tetragonal CaSnS2 (space group I4_1/amd)
functional: r2SCAN+rVV10
lowest optical vibration: -80 cm⁻¹
highest vibration at Γ, with the longitudinal shift: 312 cm⁻¹

SiO(SO4) (space group C2/c)
functional: r2SCAN+rVV10
lowest optical vibration: 67 cm⁻¹
highest vibration at Γ, with the longitudinal shift: 1291 cm⁻¹
total width of the hyperbolic ranges: 468 cm⁻¹
lowest polar vibration: 180 cm⁻¹